r²SCAN+SOC run on rhombohedral ordered In0.5Ga0.5As0.5P0.5 [R3m, rhombohedral] (remark: The undoped crystal's own electrons and holes change the coefficient by 10 μV/K or more up to 10¹⁸ per cm³ at 600 K and up to 10¹⁹ at 900 K, and the second set's often at heavier doping and lower temperature too. Those values, of which some even have their sign reversed, hang on the gap, and on giving electrons and holes the same relaxation time. r2SCAN usually makes a gap too narrow. HSE06 gives these bands a gap of 0.61 eV) finished: thermopower of the undoped material at 300 K assuming DOS-proportional scattering = -457 μV/K, thermopower of the undoped material at 600 K assuming DOS-proportional scattering = -243 μV/K, thermopower of the undoped material at 900 K assuming DOS-proportional scattering = -169 μV/K
HSE06+SOC run on MoTe4Br [P-1] finished: thermopower of the undoped material at 600 K assuming DOS-proportional scattering = -743 μV/K, thermopower of the undoped material at 900 K assuming DOS-proportional scattering = -471 μV/K